Formula  Symmetry  Case  Method  Remark  Result
triclinic NaNp<sub>2</sub>F<sub>8</sub>  P-1  -  r2SCAN  -  N(E<sub>F</sub>) with SOC 0.74 per eV per atom
Rb3Au7  Cmmm  -  r2SCAN with spin–orbit coupling  The undoped crystal's own electrons and holes change the coefficient by 10 μV/K or more up to 10²¹ per cm³ at 300 K, up to 10²¹ at 600 K and up to 10²¹ at 900 K, and the second set's often at heavier doping and lower temperature too. Those values, of which some even have their sign reversed, hang on the overlap, and on giving electrons and holes the same relaxation time. r2SCAN can close a real gap. HSE06 gives these bands no gap  undoped Seebeck coefficient at 300 K in the density-of-states scattering model -7 μV/K; undoped Seebeck coefficient at 600 K in the density-of-states scattering model -9 μV/K; undoped Seebeck coefficient at 900 K in the density-of-states scattering model -4 μV/K
Rb3AuCl2  I4/mmm  -  PET-OMat-S (machine-learned potential)  without LO-TO splitting  highest optical phonon frequency at Γ 118 cm⁻¹
Au7Ge  Fm-3m  -  MS-B86bl  -  E<sub>form</sub> 0.03 eV atom⁻¹
cubic Al(100) grown on tetragonal MnPd(001)  -  -  r2SCAN+rVV10  -  W<sub>sep</sub> 4.45 J m-2; shortest film–substrate distance 2.61 Å; contact potential difference (CPD) -0.322 eV
rhombohedral Sc<sub>3</sub>Ag<sub>3</sub>MnSe<sub>8</sub>  R-3m  -  HSE06  -  calculated energy gap 0.00 eV
Ba2SbI  R-3m  -  r2SCAN+rVV10  -  electron effective mass for density of states calculations 1.0 m0; CB effective density of states at 300 K 2.5e+19 cm^-3; energy separation to the next conduction band 1.76 eV; hole effective mass 2.3 m0; valence band DOS mass 5.9 m0; hole effective density of states (Nv) at 300 K 3.6e+20 cm^-3
tetragonal La<sub>3</sub>Pd<sub>12</sub>Sn  P4/mmm  -  r2SCAN  -  Bader partial charge averaged over La sites 1.47 e; Bader partial charge averaged over Pd sites -0.44 e; Bader partial charge averaged over Sn sites 0.87 e
cubic BaSrSnBiO<sub>6</sub>  F-43m  -  MACE-MPA-0 (machine-learned potential)  -  volume per atom 15.7 Å³ per atom
orthorhombic PtP<sub>2</sub>O<sub>6</sub>  Pmna  -  r2SCAN  -  average volume of platinum atoms by Bader partitioning 23.3 Å³; average volume of phosphorus atoms by Bader partitioning 2.9 Å³; average volume of oxygen atoms by Bader partitioning 15.5 Å³
cubic Cu<sub>3</sub>MgScSe<sub>4</sub>  P-43m  -  r2SCAN  -  phonon free energy at 50 K 28 meV per atom; phonon free energy at 100 K 23 meV per atom; phonon free energy at 200 K 1 meV per atom; phonon free energy at 298 K -33 meV per atom; phonon free energy at 600 K -178 meV per atom; phonon free energy at 1000 K -430 meV per atom
rhombohedral K<sub>2</sub>HgZnBr<sub>6</sub>  R3  -  r2SCAN+rVV10  -  distance to the convex hull 78 meV per atom; E<sub>coh</sub> per atom 2.52 eV atom⁻¹; density ρ 4.21 g/cm³; formation energy per atom including spin-orbit coupling -1.201 eV atom⁻¹
trigonal CaTiTeO<sub>6</sub>  P312  F incorporated on the O sublattice (F<sub>O</sub>)  r2SCAN with HSE06 band edges  -  unpaired-electron count n<sub>unp</sub> at a net charge of +1 0.00; unpaired-electron count n<sub>unp</sub> at a net charge of 0 1; unpaired-electron count n<sub>unp</sub> at a net charge of -1 0.00
hexagonal Ti<sub>3</sub>MnNi<sub>2</sub>Ga<sub>3</sub>  P-62m  -  r2SCAN  -  d ln μ/d ln V of the magnetic moment μ 6.92; bulk modulus B 150 GPa
orthorhombic IrCu<sub>2</sub>Al<sub>3</sub>  Cmmm  -  PBEsol  -  lowest optical-branch frequency at the BZ center (negative for an imaginary mode) 44.19 cm⁻¹; EPC constant λ 0.354; electron mean free path (EMFP) at 300 K 12.80 nm
monoclinic CaCoF<sub>5</sub>  Cm  -  HSE06  -  calculated lowest direct bandgap 4.34 eV
orthorhombic Y<sub>4</sub>Ni<sub>3</sub>Rh  Pmm2  -  r2SCAN  -  K<sub>0</sub> 85 GPa
orthorhombic Ca<sub>3</sub>PdP<sub>2</sub>  Pnma  -  r2SCAN  -  hole mass along the b-axis 0.20 m0; m<sub>h</sub>* (∥ a) 2.8 m0; hole eff. mass (c direction) 11 m0
tetragonal CaNiGa<sub>6</sub>(102)  P4/mmm  top layer Ga, then 2 Ga  r2SCAN  -  γ<sub>surf</sub> 0.92 J m-2
monoclinic SrSnS<sub>2</sub>  Cm  -  HSE06 with spin–orbit coupling  -  Seebeck coefficient α (undoped, direction of maximum σ, T = 600 K) -94 μV/K; Seebeck coefficient α (undoped, direction of maximum σ, T = 900 K) -71 μV/K; intrinsic S at T = 600 K along the principal axis with the second-largest σ -18 μV/K; intrinsic S at T = 900 K along the principal axis with the second-largest σ -45 μV/K; thermopower S at 600 K (undoped, direction of third-highest electrical conductivity) 290 μV/K; thermopower S at 900 K (undoped, direction of third-highest electrical conductivity) 205 μV/K
amorphous Zn0.8Ti0.2O1.2 on GaN  -  -  r2SCAN with hybrid band edges  a learned potential made the glass  valence-edge offset (hole barrier) 0.605 eV
orthorhombic Ba<sub>3</sub>MgGe<sub>2</sub>  Ibam  CB electrons  r2SCAN with spin–orbit coupling  The undoped crystal's own electrons and holes change the coefficient by 10 μV/K or more up to 10¹⁹ per cm³ at 600 K and up to 10²⁰ at 900 K, and the second set's often at heavier doping and lower temperature too. Those values hang on the gap, and on giving electrons and holes the same relaxation time. r2SCAN usually makes a gap too narrow. HSE06 gives these bands a gap of 0.46 eV  peak τ-scaled power factor σS²/τ at 300 K under the constraint abs(S) ≥ 100 μV K⁻¹ 2.7 ×10¹⁰ W/(m K² s); peak τ-scaled power factor σS²/τ at 600 K under the constraint abs(S) ≥ 100 μV K⁻¹ 19 ×10¹⁰ W/(m K² s)
Ca6Bi2AsP  P21/c  C on As's site  r2SCAN+rVV10 with HSE06 band edges  -  zero-phonon line (ZPL) for electron capture at q = 0 0.74 eV; Franck–Condon relaxation energy on electron trapping by the 0 charge state 0.31 eV; avg. phonon energy (e⁻ capture at q = 0) 24 meV; HR factor S, lower limit (e⁻ capture, charge state 0) 12.9; classical barrier for nonradiative electron capture in the 0 charge state 0.14 eV; vertical emission energy for radiative electron capture by the 0 state 0.42 eV
orthorhombic CaNb<sub>3</sub>O<sub>6</sub>  Immm  -  r2SCAN  -  K<sub>0</sub> 184 GPa
orthorhombic Ce<sub>2</sub>NpN<sub>4</sub>  Pbam  -  r2SCAN  -  Ce 5d PDOS at E<sub>F</sub> (states/eV/Ce atom) 0.084; Ce 4f PDOS at E<sub>F</sub> (states/eV/Ce atom) 1.38; Np 6d PDOS at E<sub>F</sub> (states/eV/Np atom) 0.026; Np 5f PDOS at E<sub>F</sub> (states/eV/Np atom) 0.27; N 2p PDOS at E<sub>F</sub> (states/eV/N atom) 0.014
orthorhombic YCr<sub>2</sub>C<sub>2</sub>  Fddd  -  r2SCAN  -  Bader partial charge averaged over Y sites 1.69 e; Bader partial charge averaged over Cr sites 0.93 e; Bader partial charge averaged over C sites -1.77 e
double perovskite Ba<sub>2</sub>ScTaO<sub>6</sub>  Fm-3m  N incorporated on the O sublattice (N<sub>O</sub>)  r2SCAN with HSE06 band edges  -  zero-phonon line (ZPL) for electron capture at q = 0 2.82 eV
tetragonal MgTa<sub>2</sub>Ni<sub>9</sub>  P4/mmm  -  r2SCAN  -  N(E<sub>F</sub>) with SOC 0.13 per eV per atom; atomisation energy per atom including spin-orbit effects 5.09 eV atom⁻¹
hexagonal InGa<sub>3</sub>Se<sub>4</sub>  P6<sub>3</sub>mc  -  r2SCAN+rVV10  -  volume per atom 25.7 Å³ per atom
monoclinic CdSb<sub>2</sub>O<sub>4</sub>  C2/m  -  HSE06  -  calculated lowest direct bandgap 3.49 eV; calculated fundamental gap including spin–orbit effects 3.35 eV; calculated smallest same-k valence-to-conduction gap with SOC 3.48 eV
hexagonal Ta<sub>5</sub>Si<sub>3</sub>N(10-11)  P6<sub>3</sub>/mcm  -  PBEsol  -  electron work function 4.12 eV
tetragonal NaHgSbS<sub>4</sub>  I-4  -  LDA  -  volume per atom 27.0 Å³ per atom